DFT results

[r2SCAN+rVV10] trigonal HgS₂O₆F₂ in P-3, #147: average atomic basin volume of mercury from Bader analysis = 17.6 Å^3, average atomic basin volume of sulfur from Bader analysis = 3.7 Å^3, average atomic basin volume of oxygen from Bader analysis = 15.9 Å^3, average atomic basin volume of fluorine from Bader analysis = 15.1 Å^3